Computed values

Y$_{2}$Au$_{4}$Zn$_{5}$ in Fmmm / r²SCAN / ⟨V$_{Bader}$⟩(Y) 16.5 Å³ / ⟨V$_{Bader}$⟩(Au) 23.8 Å³ / ⟨V$_{Bader}$⟩(Zn) 15.8 Å³